First-principles data

Task: estimate the r2SCAN with HSE06 band edges result for an O-site vacancy (VO) in spurrite CCa5O11Si2 (crystallographic site 4e at (0.03, 0.15, 0.62), synthesis conditions most favoring the defect) (remark: further charges may be stable).
Answer: formation energy in the +1 charge state with the Fermi level at the valence band maximum 0.05 eV and formation energy in the 0 charge state with the Fermi level at the valence band maximum 3.42 eV

Q: What does r²SCAN give for rhombohedral AgO12P3Zr2 (R-3c)?
A: The energy above the ground-state hull is 0.0 meV/atom, the cohesive energy per atom is 6.00 eV/atom and the density is 3.68 g/cc.

Q: What does HSE06 give for NiFeCr4S8 (F-43m)?
A: The high-frequency dielectric constant ε_∞ is 13.5, the refractive index (RI) is 3.68, the birefringence magnitude is 0.000, the sub-bandgap reflectance is 0.328 and the electronic dipole polarizability is 46.5 Å³ per formula unit.

Q: What does r2SCAN+rVV10 give for triclinic C22H28CuN2O10 (P-1)?
A: The electron effective mass along [100] is 9.9 m0.